DFT results

crystal	space group	functional	remark	n-type doping limit below the CBM [eV]
HfTiO4	I41/a	r2SCAN with HSE06 band edges	only lower bounds	0.44